formula & space group & functional & remark & result \\
\hline
InP with an a-Ga₂O₃ overlayer & - & r²SCAN with hybrid band edges & a learned potential made the glass; this method failed its lab check & Ec(Ga₂O₃) - Ec(InP) 0.389 eV; Ev(InP) - Ev(Ga₂O₃) 2.968 eV \\
hexagonal CuNbSe₂ & P6₃mc, No. 186 & r2SCAN meta-GGA & - & volume 18.9 A^3/atom \\